Computed values

## Bi2PdLa (P4/nmm, no. 129)
r2SCAN+rVV10 results
bare plasma frequency ωpl: 4.04 eV
Fermi-surface rms average of vF: 5.17 ×10⁵ m/s
ρλ: 17.6 ×10⁻¹⁶ Ω m²
lowest plasma frequency ωp: 2.52 eV
ħω_p (max): 4.61 eV
product of resistivity and electron mean free path along the most favourable axis: 13.7 ×10⁻¹⁶ Ω m²

## Ga2CuPt4Ni (P4/mmm, no. 123)
r2SCAN results
bare plasma frequency ωpl: 4.39 eV
Fermi-surface rms average of vF: 4.52 ×10⁵ m/s
ρλ: 13.6 ×10⁻¹⁶ Ω m²
lowest plasma frequency ωp: 3.35 eV
ħω_p (max): 4.83 eV
product of resistivity and electron mean free path along the most favourable axis: 11.2 ×10⁻¹⁶ Ω m²

## La3Mg2Zn (Cmmm)
r2SCAN results
bare plasma frequency ωpl: 3.19 eV
Fermi-surface rms average of vF: 3.37 ×10⁵ m/s
ρλ: 18.1 ×10⁻¹⁶ Ω m²
lowest plasma frequency ωp: 2.95 eV
ħω_p (max): 3.38 eV
product of resistivity and electron mean free path along the most favourable axis: 15.9 ×10⁻¹⁶ Ω m²

## AuGe2Te2 (C2/c, no. 15)
r2SCAN+rVV10 results
bare plasma frequency ωpl: 3.21 eV
Fermi-surface rms average of vF: 5.81 ×10⁵ m/s
ρλ: 29.2 ×10⁻¹⁶ Ω m²
lowest plasma frequency ωp: 2.76 eV
ħω_p (max): 3.52 eV
product of resistivity and electron mean free path along the most favourable axis: 26.1 ×10⁻¹⁶ Ω m²

## La2NiSn (Pnma)
r2SCAN results
bare plasma frequency ωpl: 1.31 eV
Fermi-surface rms average of vF: 2.07 ×10⁵ m/s
ρλ: 64.0 ×10⁻¹⁶ Ω m²
lowest plasma frequency ωp: 1.16 eV
ħω_p (max): 1.38 eV
product of resistivity and electron mean free path along the most favourable axis: 57.7 ×10⁻¹⁶ Ω m²

## MnTi6P2 (P-62m, no. 189)
r2SCAN results
bare plasma frequency ωpl: 2.59 eV
Fermi-surface rms average of vF: 2.73 ×10⁵ m/s
ρλ: 21.7 ×10⁻¹⁶ Ω m²
lowest plasma frequency ωp: 1.87 eV
ħω_p (max): 3.62 eV
product of resistivity and electron mean free path along the most favourable axis: 11.5 ×10⁻¹⁶ Ω m²

## TaSe4 (P4/mcc, no. 124)
r2SCAN results
bare plasma frequency ωpl: 2.88 eV
Fermi-surface rms average of vF: 5.54 ×10⁵ m/s
ρλ: 33.5 ×10⁻¹⁶ Ω m²
lowest plasma frequency ωp: 2.27 eV
ħω_p (max): 3.82 eV
product of resistivity and electron mean free path along the most favourable axis: 17.9 ×10⁻¹⁶ Ω m²

## Al8CoLa2 (P4/mmm, no. 123)
r2SCAN results
bare plasma frequency ωpl: 4.38 eV
Fermi-surface rms average of vF: 6.90 ×10⁵ m/s
ρλ: 18.3 ×10⁻¹⁶ Ω m²
lowest plasma frequency ωp: 2.63 eV
ħω_p (max): 5.03 eV
product of resistivity and electron mean free path along the most favourable axis: 14.1 ×10⁻¹⁶ Ω m²

## Hf6C3O2N (C2/m)
r2SCAN results
bare plasma frequency ωpl: 4.92 eV
Fermi-surface rms average of vF: 6.99 ×10⁵ m/s
ρλ: 15.1 ×10⁻¹⁶ Ω m²
lowest plasma frequency ωp: 3.72 eV
ħω_p (max): 5.54 eV
product of resistivity and electron mean free path along the most favourable axis: 12.4 ×10⁻¹⁶ Ω m²

## InPdPr (P-62m, no. 189)
r2SCAN results
bare plasma frequency ωpl: 3.47 eV
Fermi-surface rms average of vF: 3.32 ×10⁵ m/s
ρλ: 16.9 ×10⁻¹⁶ Ω m²
lowest plasma frequency ωp: 2.98 eV
ħω_p (max): 4.28 eV
product of resistivity and electron mean free path along the most favourable axis: 10.7 ×10⁻¹⁶ Ω m²

## InZn3Ag4Sr2 (P-4m2, no. 115)
r2SCAN results
bare plasma frequency ωpl: 5.17 eV
Fermi-surface rms average of vF: 6.94 ×10⁵ m/s
ρλ: 14.0 ×10⁻¹⁶ Ω m²
lowest plasma frequency ωp: 4.35 eV
ħω_p (max): 5.54 eV
product of resistivity and electron mean free path along the most favourable axis: 12.0 ×10⁻¹⁶ Ω m²

## FeCo6Ni (Amm2)
r2SCAN results
bare plasma frequency ωpl: 6.18 eV
Fermi-surface rms average of vF: 4.49 ×10⁵ m/s
ρλ: 9.01 ×10⁻¹⁶ Ω m²
lowest plasma frequency ωp: 6.14 eV
ħω_p (max): 6.22 eV
product of resistivity and electron mean free path along the most favourable axis: 8.12 ×10⁻¹⁶ Ω m²